First-principles data

compound & symmetry & method & result \\
\hline
Mg6Au2Pd & P-3m1 & MACE-MPA-0 (machine-learned potential) & cell volume 168.5 Å³; number of formula units Z 1 \\
Mn2Au2O5 & P-1 & r2SCAN+U & cell volume (36 atoms) 448.9 Å³ \\
MgAl & Pmma & r²SCAN & cell volume (Z = 2) 75.24 Å³ \\
8H-zinc(II) sulfide & - & GGA-PBEsol & cell volume 307.7 Å³; number of formula units Z 8 \\